{"compound": "K₂CuIrH₆", "space_group": "P-3m1", "system": "+1% (0001) biaxial strain, out-of-plane dimension fixed", "method": "evGW0@PBEsol", "calculated band gap [eV]": 3.73}
{"compound": "Mn₂FeGe", "space_group": "I-4m2", "system": "(1 1 0) surface plane", "method": "r²SCAN", "work function [eV]": 4.13}
{"compound": "Sc2Hf3Zn2", "space_group": "R3m", "method": "r²SCAN", "states at the Fermi level per eV per atom of its element (Sc 3d)": 0.67, "states at the Fermi level per eV per atom of its element (Hf 5d)": 0.47, "states at the Fermi level per eV per atom of its element (Zn 3d)": 0.011}
{"compound": "ScNiPdSi3", "space_group": "I4/mmm", "method": "r²SCAN", "states at the Fermi level [per eV per atom]": 0.41}
{"compound": "carbon dioxide (CO₂)", "space_group": "Pbcn", "method": "r²SCAN+rVV10", "calculated smallest direct gap [eV]": 7.188}
{"compound": "zircon (ZrSiO₄)", "system": "(F_O–La_Zr) defect complex", "method": "HSE06", "remark": "F_O–La_Zr(-2) has rearranged away from the named sites; the host may rearrange around F_O–La_Zr(-2); shallow levels aren't counted", "lowest stable charge [e]": -2}
{"compound": "Pt2NiGe", "space_group": "I4/mcm", "method": "r²SCAN", "bulk modulus [GPa]": 210}
{"compound": "TlFeS2", "space_group": "C2/m", "method": "PBEsol", "remark": "not the ground state; doubtful: the cells may be in different spin or electronic states, so their differences needn't come from the stated change", "density of states within about 0.4 eV of the Fermi level [states/eV per atom]": 0.625}
{"compound": "Cu₁₅Ga", "space_group": "P4/mmm", "method": "r²SCAN", "absorption of a small sphere in water (400 to 700 nm) [μm²/μm³]": 27, "absorption of a small sphere in water (700 to 1350 nm) [μm²/μm³]": 1.1}
{"compound": "Fr₃OBr", "space_group": "P6₃/mmc", "method": "PET-MAD-S 1.6+D3(BJ) (machine-learned potential)", "volume [Å³ per atom]": 40.0}
{"compound": "BaBi₂O₅", "space_group": "Cmcm", "method": "r²SCAN", "interband ε2 (0.5 eV)": 12, "interband ε2 (0.75 eV)": 10, "interband ε2 (1 eV)": 11, "interband ε2 (1.25 eV)": 13, "interband ε2 (1.5 eV)": 4.5, "interband ε2 (2 eV)": 0.73}
{"compound": "CrHf₁₅O₃₂", "space_group": "P1", "method": "r²SCAN", "formation energy [eV per atom]": -3.66}